Crystal & Symmetry & Theory & Result \\
\hline
Sn2Ge5Si & R3m & optB88-vdW & cell volume V (hexagonal axes) 641.9 Å³; number of formula units Z 3; volume per atom 26.75 Å³ \\
CrAgO3F & C2/m & r2SCAN+D3(BJ) & cell volume V (24 atoms) 334.5 Å³; volume per atom 13.94 Å³ \\
AuIrMn6 & P-6m2 & PW91 & cell volume V (8 atoms) 96.46 Å³ \\
Ni2Ge3 & C2/c & PET-OMat-S (machine-learned potential) & cell volume V (20 atoms) 315.8 Å³ \\
Ga2Ru3Sc2 & C2/m & r2SCAN & cell volume V 218.5 Å³; number of formula units Z 2; volume per atom 15.61 Å³ \\
Cd3ZnS4 & P-43m & PBEsol+D3(BJ) & cell volume V 182.9 Å³; number of atoms in the cell 8 \\
AlFe3NbHf & R3m & PBEsol & cell volume V (hexagonal axes) 246.1 Å³; number of formula units Z 3; volume per atom 13.67 Å³ \\
Be & P6_3/mmc & PBE & cell volume V 15.80 Å³; number of atoms in the cell 2 \\